Crystal, Symmetry, Method, Result
Bi₁₆FeSn₁₅O₅₆, P1̄, r²SCAN, unit-cell volume (88 atoms) 1206 Å³
gamma-Si₃N₄, Fd3̄m, revPBE+D3, volume of the conventional unit cell 458.1 Å³; number of formula units Z 8; volume per atom 8.180 Å³
HfSnS₃Se, Imm2, r²SCAN, conventional cell volume 587.8 Å³; number of atoms in the cell 24
ordered SrScIn₀.₇₅Ga₀.₂₅, I4mm, HSE, conventional cell volume (24 atoms) 761.3 Å³; volume per atom 31.72 Å³
Cu2ZnSiSe4, Pmn21, HSE, cell volume (16 atoms) 344.5 Å³
Nb₂PdB₆, P6/mmm, r²SCAN, cell volume 83.88 Å³; number of formula units Z 1; volume per atom 9.320 Å³
MgCdZn₂O₄, Amm2, revTPSS, volume of the conventional unit cell 218.6 Å³; number of formula units Z 2
Cu8Ge, I4/mmm, PET-OMat-S (machine-learned potential), unit-cell volume 220.1 Å³; number of atoms in the cell 18; volume per atom 12.23 Å³
Mg₂SiGeSb₄, I4̄, TM, cell volume V 483.6 Å³; number of formula units Z 2; volume per atom 30.22 Å³
Al₅P₂As₃, R3m, PET-OMat-S (machine-learned potential), cell volume V (hexagonal axes) 673.2 Å³; number of formula units Z 3; volume per atom 22.44 Å³
Co₃PdSi₄, R3, GFN1-xTB (tight binding), "cell volume V (hexagonal axes, Z = 3) 294.8 Å³; volume per atom 12.29 Å³"
Ru2CoPtSi8, R3m, GGA-PBEsol, "cell volume V (hexagonal axes, Z = 3) 519.5 Å³"
InGa₄As₄P, I4̄, PET-OMat-S+D3(BJ) (machine-learned potential), cell volume V 466.9 Å³; number of formula units Z 2
BaCaNi2Si2, P4mm, OFR2, unit cell volume 135.1 Å³; number of formula units Z 1; volume per atom 22.52 Å³
CdHg₂Te₃, Imm2, PET-OMat-S (machine-learned potential), unit-cell volume (12 atoms) 441.9 Å³; volume per atom 36.82 Å³
BaAg₂PtSi, I4mm, r²SCAN, volume of the unit cell (Z = 2) 220.6 Å³; volume per atom 22.06 Å³
HfZrMo₂O₈, P2/m, GGA-PBE, cell volume 127.4 Å³; number of formula units Z 1; volume per atom 10.62 Å³
Ge₅Sn, I4̄m2, GFN1-xTB (tight binding), unit cell volume 306.1 Å³; number of atoms in the cell 12; volume per atom 25.51 Å³
ordered In₀.₂Ga₀.₈P, R3m, SG4, unit-cell volume (hexagonal axes) 629.0 Å³; number of atoms in the cell 30
MnV₂O₆, P4₂/mnm, r²SCAN, volume of the conventional unit cell (18 atoms) 172.8 Å³; volume per atom 9.600 Å³
Y₃Ni₂Ga₉, Immm, r²SCAN, cell volume V 486.4 Å³; number of atoms in the cell 28
GaAl₆N₃P₄, R3m, r²SCAN, "cell volume (hexagonal axes, Z = 3) 672.4 Å³"
ScHfSb, P4/nmm, PET-OMat-S (machine-learned potential), volume of the conventional unit cell 138.9 Å³; number of atoms in the cell 6
AuAgCl₆, P312, r²SCAN, cell volume V 188.9 Å³; number of atoms in the cell 8